Formula & Symmetry & System & Method & Remark & Result \\
\hline
AgZnAlF₆ & No. 163 & Pm dopant on an Ag site (Pm_Ag) & r2SCAN with HSE06 band edges & further charges may be stable & E_ZPL (hole capture, initial charge +1) 3.87 eV \\
Rh₆PtSn & No. 12 & - & r²SCAN & - & E_form -0.13 eV atom⁻¹ \\
Li4RaSb2 & R-3m & -1% biaxial strain in the (0001) plane & PET-MAD-S 1.6 (machine-learned potential) & - & lowest ω_opt(Γ) (< 0 if imaginary) 46.11 cm-1 \\
KBaAs & No. 194 & - & HSE & - & computed minimum direct energy gap 1.21 eV; computed band-gap energy (incl. SOC) 1.10 eV \\